Computed values

Within DFT (r2SCAN), Na3TcN3 (space group P21/c) is found to have a unit cell volume (Z = 4) of 415.5 Å³ and a volume per atom of 14.84 Å³.

Within MACE-MPA-0 (machine-learned potential), ordered TlCl0.5I0.5 (space group Amm2) is found to have a cell volume V of 312.7 Å³ and a number of atoms in the cell of 8.

Within DFT (r2SCAN), ZrMoN2 (space group R-3m) is found to have a cell volume (hexagonal axes, 12 atoms) of 132.4 Å³.

BAs (space group R3m) was studied in DFT (r2SCAN), where its unit cell volume (hexagonal axes, 30 atoms) equals 410.1 Å³ and its volume per atom equals 13.67 Å³.

Within DFT (r2SCAN), Y6Si3TeS2 (space group C2/m) is found to have a cell volume (Z = 2) of 587.9 Å³.

Within DFT (r2SCAN), V5SiC2 (space group I4/mcm) is found to have a conventional cell volume (32 atoms) of 339.2 Å³.

Within DFT (PBEsol), Ga2AlAs3 (space group P3m1) is found to have a unit-cell volume of 273.1 Å³, a number of formula units Z of 2 and a volume per atom of 22.76 Å³.

Within hybrid DFT (HSE06), InGa3Sb4 (space group Cm) is found to have a volume of the unit cell of 486.6 Å³, a number of atoms in the cell of 16 and a volume per atom of 30.41 Å³.

Within DFT (PBE), Pt3Ga2Sb2 (space group C2/m) is found to have a unit-cell volume (Z = 2) of 286.0 Å³ and a volume per atom of 20.43 Å³.

MgZn2S2Te (space group Imm2) was studied in SevenNet-l3i5 (machine-learned potential), where its unit-cell volume (12 atoms) equals 291.4 Å³ and its volume per atom equals 24.28 Å³.

SrScGeH (space group P-6m2) was studied in DFT (PBE), where its unit cell volume (4 atoms) equals 85.83 Å³.

FeMn3Ni3 (space group R3m) was studied in DFT (r2SCAN), where its unit-cell volume (hexagonal axes) equals 217.3 Å³ and its number of formula units Z equals 3.